Calculations on RbNbTe2 [P63/mmc] with r²SCAN+rVV10 yield a cell volume V (Z = 2) of 233.0 Å³. With r2SCAN, we obtain for ε-FeSi a volume of the conventional unit cell (8 atoms) of 85.44 Å³ and a volume per atom of 10.68 Å³. With r2SCAN, we obtain for La3AgAu2 [P4/mmm] a volume of the unit cell (Z = 1) of 162.9 Å³ and a volume per atom of 27.15 Å³. Calculations on rock-salt TaC [Fm-3m] with PBEsol yield a unit cell volume (Z = 4) of 87.73 Å³. With r2SCAN, we obtain for α-ZnP2O6 [C2/c] a unit cell volume of 409.0 Å³ and a number of atoms in the cell of 36. Calculations on cubic PbTiO3 with optB86b-vdW yield a unit-cell volume (5 atoms) of 60.95 Å³. Calculations on delta-AuSn [P63/mmc] with MACE-MPA-0 (machine-learned potential) yield a unit cell volume (Z = 2) of 95.39 Å³. Calculations on GeSH2 [Cm] with rVV10 yield a unit cell volume (Z = 2) of 152.0 Å³ and a volume per atom of 19.00 Å³. Calculations on CaSc2Ru [P4/mmm] with LAK yield a volume of the conventional unit cell (4 atoms) of 99.68 Å³. Calculations on InYAlN3 [Cm] with PET-OMAD-S (machine-learned potential) yield a cell volume (24 atoms) of 340.2 Å³. Calculations on GeSe [R-3m] with r²SCAN+D4 yield a volume of the conventional unit cell (hexagonal axes, Z = 6) of 288.5 Å³ and a volume per atom of 24.04 Å³. With HSE06, we obtain for Ti3TaCo4Si4 [Pmm2] a cell volume (Z = 1) of 153.3 Å³ and a volume per atom of 12.77 Å³. With r2SCAN, we obtain for La2AlNbO6 [P-1] a unit cell volume (Z = 1) of 122.2 Å³. Calculations on Pt7Zn2 [P-31m] with HSEsol yield a unit-cell volume (9 atoms) of 129.9 Å³. With MACE-MPA-0+D3(BJ) (machine-learned potential), we obtain for YSc4InN6 [C2/m] a cell volume of 286.1 Å³ and a number of formula units Z of 2. With r2SCAN, we obtain for LaTh2Se4 [Cmmm] a unit-cell volume of 414.1 Å³, a number of atoms in the cell of 14 and a volume per atom of 29.58 Å³.